Calculated properties

tetragonal ScTi3P2 (I4mm, no. 107) / optB88-vdW / cell volume 187.6 Å³ / number of formula units Z 2 / volume per atom 15.63 Å³
orthorhombic antimony telluride (Pnma, no. 62) / r2SCAN+rVV10 / volume of the conventional unit cell 673.6 Å³ / number of atoms in the cell 20 / volume per atom 33.68 Å³